Simulation summary

Crystal	Method	Remark	Pressure [GPa]
amorphous Si62N38 at 2.821 g/cm³	r²SCAN+rVV10	a learned potential made the glass	1.7